Calculated properties

Formula & Space group & Functional & Unit cell volume (Z = 4) [Å³] & Volume per atom [Å³] \\
\hline
Cs3TlF6 & Fm-3m & HSE06 & 982.4 & 24.56 \\